Calculated properties

We ran r²SCAN on wurtsalt ZnZrN$_{2}$ in P3m1, no. 156 (remark: signs depend on the cell's orientation) and found that its piezoelectric stress coefficient (e15) is 1.01 C/m², its piezoelectric stress coefficient (e22) is -1.97 C/m², its piezoelectric stress coefficient (e31) is 0.06 C/m² and its piezoelectric stress coefficient (e33) is -0.49 C/m².
When GeSbP in Pm is calculated with r²SCAN+rVV10 and r²SCAN (remark: signs depend on the cell's orientation), the piezoelectric stress coefficient (e11) is -0.43 C/m², the piezoelectric stress coefficient (e12) is -0.15 C/m², the piezoelectric stress coefficient (e13) is -0.03 C/m², the piezoelectric stress coefficient (e15) is -0.04 C/m², the piezoelectric stress coefficient (e24) is 0.06 C/m² and the piezoelectric stress coefficient (e26) is -0.07 C/m².
When LaHfF7 in P21 is calculated with r²SCAN (remark: signs depend on the cell's orientation), the piezoelectric stress coefficient (e14) is 0.03 C/m², the piezoelectric stress coefficient (e16) is -0.16 C/m², the piezoelectric stress coefficient (e21) is -0.14 C/m², the piezoelectric stress coefficient (e22) is -0.25 C/m², the piezoelectric stress coefficient (e23) is -0.09 C/m² and the piezoelectric stress coefficient (e25) is 0.01 C/m².
We ran r²SCAN on BaCu2SiSeS3 in P1 (remark: signs depend on the cell's orientation) and found that its piezoelectric stress coefficient (e21) is 0.22 C/m², its piezoelectric stress coefficient (e22) is 0.15 C/m², its piezoelectric stress coefficient (e23) is 0.09 C/m², its piezoelectric stress coefficient (e24) is -0.26 C/m², its piezoelectric stress coefficient (e25) is 0.22 C/m² and its piezoelectric stress coefficient (e26) is 0.03 C/m².
When MgCd2O3 in Cc is calculated with r²SCAN (remark: signs depend on the cell's orientation), the piezoelectric stress coefficient (e31) is -0.45 C/m², the piezoelectric stress coefficient (e32) is -0.50 C/m², the piezoelectric stress coefficient (e33) is 1.03 C/m² and the piezoelectric stress coefficient (e35) is 0.04 C/m².
We ran r²SCAN on orthorhombic TlH$_{2}$PO$_{3}$ in Pna2$_{1}$, no. 33 (remark: signs depend on the cell's orientation) and found that its piezoelectric stress coefficient (e15) is -0.04 C/m², its piezoelectric stress coefficient (e24) is -0.10 C/m², its piezoelectric stress coefficient (e31) is 0.06 C/m², its piezoelectric stress coefficient (e32) is 0.18 C/m² and its piezoelectric stress coefficient (e33) is 0.01 C/m².
When tetragonal Cu$_{6}$TaNbS$_{8}$ in P-4m2, no. 115 is calculated with r²SCAN (remark: signs depend on the cell's orientation), the piezoelectric stress coefficient (e15) is -0.10 C/m² and the piezoelectric stress coefficient (e31) is -0.10 C/m².
When triclinic BiGeF$_{5}$ in P1, no. 1 is calculated with r²SCAN (remark: signs depend on the cell's orientation), the piezoelectric stress coefficient (e31) is 0.04 C/m², the piezoelectric stress coefficient (e32) is 0.43 C/m², the piezoelectric stress coefficient (e33) is 0.80 C/m², the piezoelectric stress coefficient (e34) is -0.09 C/m², the piezoelectric stress coefficient (e35) is -0.38 C/m² and the piezoelectric stress coefficient (e36) is -0.21 C/m².
We ran r²SCAN on monoclinic CdSiAsP in Cc, no. 9 (remark: signs depend on the cell's orientation) and found that its piezoelectric stress coefficient (e11) is -0.08 C/m², its piezoelectric stress coefficient (e12) is 0.01 C/m², its piezoelectric stress coefficient (e13) is 0.02 C/m², its piezoelectric stress coefficient (e15) is -0.16 C/m², its piezoelectric stress coefficient (e24) is 0.17 C/m² and its piezoelectric stress coefficient (e26) is 0.01 C/m².
When tetragonal MgAl$_{2}$Te$_{4}$ in I-4, no. 82 is calculated with r²SCAN+rVV10 and r²SCAN (remark: signs depend on the cell's orientation), the piezoelectric stress coefficient (e14) is 0.11 C/m², the piezoelectric stress coefficient (e15) is -0.01 C/m², the piezoelectric stress coefficient (e31) is -0.02 C/m² and the piezoelectric stress coefficient (e36) is 0.13 C/m².
We ran r²SCAN+U and HSE06 on VOF2 in P1 (remark: signs depend on the cell's orientation) and found that its piezoelectric stress coefficient (e31) is 0.02 C/m², its piezoelectric stress coefficient (e32) is -0.10 C/m², its piezoelectric stress coefficient (e33) is -0.07 C/m², its piezoelectric stress coefficient (e34) is 0.12 C/m², its piezoelectric stress coefficient (e35) is 0.51 C/m² and its piezoelectric stress coefficient (e36) is 0.43 C/m².
We ran r²SCAN+U and HSE06 on monoclinic BiCrAsO$_{6}$ in C2, no. 5 (remark: signs depend on the cell's orientation) and found that its piezoelectric stress coefficient (e14) is 1.47 C/m², its piezoelectric stress coefficient (e16) is 2.22 C/m², its piezoelectric stress coefficient (e21) is 0.65 C/m², its piezoelectric stress coefficient (e22) is 1.11 C/m², its piezoelectric stress coefficient (e23) is 0.57 C/m² and its piezoelectric stress coefficient (e25) is -0.13 C/m².
When triclinic Bi$_{2}$MnGaO$_{6}$ in P1, no. 1 is calculated with r²SCAN+U and HSE06 (remark: signs depend on the cell's orientation), the piezoelectric stress coefficient (e31) is -0.70 C/m², the piezoelectric stress coefficient (e32) is -0.04 C/m², the piezoelectric stress coefficient (e33) is -3.25 C/m², the piezoelectric stress coefficient (e34) is -0.42 C/m², the piezoelectric stress coefficient (e35) is 0.20 C/m² and the piezoelectric stress coefficient (e36) is 0.10 C/m².
We ran r²SCAN+U and HSE06 on tetragonal Zn$_{2}$CoO$_{4}$ in P4$_{1}$22, no. 91 (remark: signs depend on the cell's orientation) and found that its piezoelectric stress coefficient (e14) is 0.03 C/m².
We ran r²SCAN on SrAg2SiSeS3 in P1 (remark: signs depend on the cell's orientation) and found that its piezoelectric stress coefficient (e31) is 0.02 C/m², its piezoelectric stress coefficient (e32) is -0.29 C/m², its piezoelectric stress coefficient (e33) is -0.05 C/m², its piezoelectric stress coefficient (e34) is -0.19 C/m², its piezoelectric stress coefficient (e35) is 0.05 C/m² and its piezoelectric stress coefficient (e36) is -0.03 C/m².
We ran r²SCAN on rhombohedral CaIn$_{2}$ZrO$_{6}$ in R3, no. 146 (remark: signs depend on the cell's orientation) and found that its piezoelectric stress coefficient (e11) is -0.30 C/m², its piezoelectric stress coefficient (e14) is 0.21 C/m², its piezoelectric stress coefficient (e15) is -0.10 C/m², its piezoelectric stress coefficient (e22) is 0.00 C/m², its piezoelectric stress coefficient (e31) is 0.18 C/m² and its piezoelectric stress coefficient (e33) is 0.24 C/m².